AsCrO4 [Imma] by r2SCAN+U => electron effective mass along [010] 0.56 m₀, electron effective mass me* along the a direction 18 m₀, electron effective mass me* along the c direction 19 m₀
NaSr3OsO6 [R-3c] by r²SCAN => me* in the ab plane 5.2 m₀, electron effective mass me* along the c direction 5.4 m₀
C15H15NO [P2_1] by r2SCAN+rVV10 => effective mass of electrons at an angle of 8° to the normal of the (100) plane 3.5 m₀, electron effective mass along [010] 4.7 m₀, electron effective mass me* at 8° from c 5.8 m₀
BiGaTe2 [R-3m] by r2SCAN+rVV10 => me* in the ab plane 0.14 m₀, electron effective mass me* along the c direction 0.45 m₀
Br3Cl4Pb2Rb3 [Imm2] by r2SCAN+rVV10 => electron effective mass me* along the a direction 0.14 m₀, electron effective mass me* along the c direction 1.0 m₀
K4MgO12W3 [P-1] by r²SCAN => electron effective mass me* at 6° to [10−1] 1.1 m₀, electron effective mass me* at 9° to [1−11] 1.3 m₀, electron effective mass me* at 16° to [111] 1.6 m₀
MnO24P6Ti4 [R-3] by r2SCAN+U => me* in the ab plane 48 m₀, electron effective mass me* along the c direction 24 m₀
MoNa5O5 [C2/m] by r2SCAN+U => electron effective mass me* at 7° from c 15 m₀, electron effective mass along [010] 27 m₀, effective mass of electrons at an angle of 7° to the normal of the (100) plane 35 m₀
Mg14MnO16Sr [Pmmm] by r2SCAN+U => electron effective mass along [010] 0.36 m₀, electron effective mass me* along the a direction 0.36 m₀, electron effective mass me* along the c direction 0.37 m₀
BrCl2GeIIn2 [I4mm] by r2SCAN+rVV10 => me* in the ab plane 0.21 m₀, electron effective mass me* along the c direction 6.6 m₀
Ba4OP2 [Cmce] by r2SCAN+rVV10 => electron effective mass me* along the a direction 0.33 m₀, electron effective mass me* along the c direction 0.35 m₀, electron effective mass along [010] 1.7 m₀
brannerite-type MgV2O6 [C2/m] by r2SCAN+rVV10 => electron effective mass along [010] 1.2 m₀, electron effective mass me* along the a direction 4.5 m₀, effective electron mass along c* 44 m₀